First-principles data

Task: estimate the r2SCAN with HSE06's shift result for amorphous hafnium barium aluminum tantalum oxide (Hf₀.₄₅Ba₀.₂₉Al₀.₁₉Ta₀.₀₇O₁.₆₅) (remark: a learned potential made the glass).
Answer: calculated optical gap E_opt from Tauc extrapolation 5.346 eV and refractive index n at λ = 633 nm 1.917

Task: estimate the hybrid DFT (HSE06) result for Ba₃OSe₂ (space group P3̄m1).
Answer: calculated minimum vertical band gap 2.985 eV

Task: estimate the MEAM (force field) result for L12 PtNi₃ (+0.5% (001) biaxial strain).
Answer: wavenumber of the lowest-lying optical phonon at the Brillouin zone centre (negative if imaginary) 158.6 cm⁻¹

Task: estimate the DFT (r2SCAN) result for Sc₄MgRh₂Pd (space group R3̄m).
Answer: ρ × λ (worst axis) 15.7 ×10⁻¹⁶ Ω m²

Task: estimate the HSE06 with spin–orbit coupling result for Ge2TeSe (space group Pmc21).
Answer: thermoelectric power of the undoped crystal parallel to the c axis at 300 K 109 μV/K, thermoelectric power of the undoped crystal parallel to the c axis at 600 K -85 μV/K and thermoelectric power of the undoped crystal parallel to the c axis at 900 K -107 μV/K

Q: What does r2SCAN+rVV10 give for KSnP (space group P6₃mc)?
A: The electron effective mass m* is 0.37 m_e.

Q: What does DFT (r2SCAN) give for MnIr3Al2 (space group P4/mmm)?
A: The electronic density of states at the Fermi level N(EF) is 0.21 per eV per atom.

Task: estimate the DFT (r2SCAN) result for Y₃Cu₄Si₂ (space group P6̄2m).
Answer: zz component of the Y electric-field-gradient tensor in its principal axis system 4.61 ×10²¹ V/m², electric field gradient asymmetry η at the yttrium nucleus 0.76, zz component of the Si electric-field-gradient tensor in its principal axis system -3.94 ×10²¹ V/m² and electric field gradient asymmetry η at the silicon nucleus 0.00

Task: estimate the DFT (r2SCAN) result for La₃CoAg₂ (space group Cmmm).
Answer: hyperbolic window width 0.00 eV and average interband dielectric loss factor ε″ over the 800–2500 nm band 47

Task: estimate the DFT (r2SCAN) result for Na₂PtPaO₆ (space group R3̄).
Answer: mean atomic volume 13.0 Å³ per atom

Q: What does DFT (r2SCAN) give for FePt₂Zn (space group I4/mmm)?
A: The electric field gradient asymmetry η at the iron nucleus is 0.00, the zz component of the Zn electric-field-gradient tensor in its principal axis system is -1.39 ×10²¹ V/m², the electric field gradient asymmetry η at the zinc nucleus is 0.00, the absolute value of eQV_zz/h at the zinc nucleus is 4.11 MHz and the maximum zinc nuclear quadrupole resonance (NQR) frequency is 1.23 MHz.

Q: What does hybrid DFT (HSE06) give for a Seᵢ center in ordered CdSe₀.₂S₀.₈ (space group R3m)?
A: The (2+/+) thermodynamic transition level above the valence band edge is 0.11 eV, the (2+/+) thermodynamic transition level below the conduction band edge is 1.60 eV, the (+/0) thermodynamic transition level above the valence band edge is 0.33 eV and the (+/0) thermodynamic transition level below the conduction band edge is 1.38 eV.

Task: estimate the DFT (r2SCAN) result for TaPdAl (space group I4mm).
Answer: number of 5d electrons per tantalum atom in filled states 4.1, centroid of the occupied Ta 5d PDOS (EF = 0) -2.36 eV, number of 4d electrons per palladium atom in filled states 9.3, centroid of the occupied Pd 4d PDOS (EF = 0) -4.08 eV, number of 3p electrons per aluminum atom in filled states 2.2 and centroid of the occupied Al 3p PDOS (EF = 0) -4.03 eV

Task: estimate the r2SCAN+rVV10 result for C₃H₇NO₂ (space group P2₁2₁2₁).
Answer: zz component of the N electric-field-gradient tensor in its principal axis system -3.23 ×10²¹ V/m², electric field gradient asymmetry η at the nitrogen nucleus 0.90, absolute value of eQV_zz/h at the nitrogen nucleus 1.60 MHz and maximum nitrogen nuclear quadrupole resonance (NQR) frequency 1.56 MHz

Task: estimate the r2SCAN+rVV10 shifted to the HSE06 gap result for ZnV₂O₂F₈ (space group P1̄).
Answer: long-wavelength refractive index 1.67, ion-clamped dielectric constant 2.79, n at 589 nm 1.70, Δn (long-wavelength limit) 0.179, double refraction for 589 nm light 0.187 and Abbe's number 35

Q: What does r2SCAN with independent particles and HSE06's gap, at 589 nm give for gallium(II) selenide (space group Pnnm)?
A: The refractive-index anisotropy Δn at 589 nm (when below the direct energy gap) is 1.272 and the refractive index n at 589 nm (below the direct band gap) is 3.88.

Q: What does r2SCAN with HSE06 band edges give for a Mg_Sc center in Sc₆MoO₁₂ (space group R3̄) (growth conditions most conducive to defect formation)?
A: The defect formation energy at the valence band maximum (q = +1) is 0.98 eV and the defect formation energy at the valence band maximum (q = -1) is 2.94 eV.

Q: What does DFT (r2SCAN) give for ZrW₅Mo₆ (space group Immm)?
A: The modulus of elasticity in shear is 127 GPa, the Young modulus is 330 GPa, the Poisson ratio is 0.30, the D_calc is 13.6 g cm⁻³, the bulk modulus of elasticity is 269 GPa and the Ranganathan–Ostoja-Starzewski anisotropy index is 0.20.

Q: What does r2SCAN+rVV10 give for amorphous aluminum magnesium silicon oxide (Al₀.₄Mg₀.₃₁Si₀.₂₉O₁.₄₉) (remark: a learned potential made the glass)?
A: The ε∞ is 2.63 and the static dielectric constant κ is 8.20.

Q: What does DFT (r2SCAN) give for Pd₂CuIn (space group I4/mmm)?
A: The reflectivity at 450 nm is 53 %, the reflectivity at 550 nm is 57 %, the reflectivity at 633 nm is 59 % and the reflectivity at 650 nm is 60 %.

Q: What does DFT (r2SCAN) give for Mg₂Au₄ZnGe (space group R3̄m)?
A: The number of 4p electrons per germanium atom in filled states is 3.3 and the centroid of the occupied Ge 4p PDOS (EF = 0) is -3.94 eV.

Task: estimate the DFT (r2SCAN) result for BaSrIr₂N₂ (space group P4̄m2).
Answer: mean Bader atomic volume of barium 24.0 Å³, mean Bader atomic volume of strontium 17.1 Å³, mean Bader atomic volume of iridium 26.0 Å³ and mean Bader atomic volume of nitrogen 12.3 Å³

Q: What does DFT (r2SCAN) give for Sr2AlRhO6 (space group Fm-3m)?
A: The total magnetic moment per atom is 0.00 μB/atom.

Task: estimate the r2SCANh result for AgCu₂VSe₄ (space group P4̄2m).
Answer: calculated minimum vertical band gap 1.881 eV

Task: estimate the HSE06 with spin–orbit coupling result for TiRuGe (space group Ima2).
Answer: relaxation-time-normalized electrical conductivity of the undoped crystal at 300 K 62 ×10¹⁸ per Ω m s, relaxation-time-normalized electrical conductivity of the undoped crystal at 600 K 63 ×10¹⁸ per Ω m s and relaxation-time-normalized electrical conductivity of the undoped crystal at 900 K 65 ×10¹⁸ per Ω m s

Task: estimate the DFT (r2SCAN) result for La₄O₄SeS₂ (space group Amm2).
Answer: ν of the strongest IR band 284 cm⁻¹, integrated molar absorption coefficient of the strongest IR band 2236 km/mol, total IR intensity 8183 km/mol and maximum polar-mode LO frequency ωLO 515 cm⁻¹

Task: estimate the r2SCAN+rVV10 result for Fr₅AgBi₂ (space group R3̄m).
Answer: shortest Ag–Bi bond length 2.75 Å, shortest Fr–Bi bond length 3.91 Å, shortest Fr–Ag bond length 3.93 Å and shortest Fr–Fr distance 4.13 Å

Task: estimate the r2SCAN+rVV10 result for Pa-3 SrN2O6(111) on P63/mmc MoTe2(0001).
Answer: interface separation energy 0.196 J/m2, shortest nearest-neighbor distance across the interface 3.33 Å and interface dipole barrier 0.0352 eV

Task: estimate the DFT (PBEsol) result for V₃Mo₃Ge₂ (space group R32).
Answer: wavenumber of the lowest-lying optical phonon at the Brillouin zone centre (negative if imaginary) 151.7 cm⁻¹, phonon resistivity ρph perpendicular to c at T = 300 K 45.66 μΩ cm, e-ph resistivity at 300 K (I ∥ c) 42.10 μΩ cm, EPC constant λ 0.373 and conduction-electron mean free path at 300 K 4.494 nm

Task: estimate the r2SCAN+rVV10 result for Ti₂SnO₆ (space group P4₂/mnm).
Answer: D_calc 5.26 g cm⁻³, decomposition energy (negative if stable) 35 meV per atom and cohesion energy 6.25 eV atom⁻¹

Q: What does hybrid DFT (HSE06) give for Ag vacancy in chalcopyrite AgGaSe2 (space group I-42d)?
A: The (0/−) thermodynamic transition level above the valence band edge is 0.05 eV and the (0/−) thermodynamic transition level below the conduction band edge is 1.39 eV.

Q: What does DFT (r2SCAN) give for ZrPdPtZn (space group F-43m)?
A: The absorption cross section per unit volume of a small sphere in water from 400 to 700 nm is 19 μm²/μm³ and the absorption cross section per unit volume of a small sphere in water from 700 to 1350 nm is 7.1 μm²/μm³.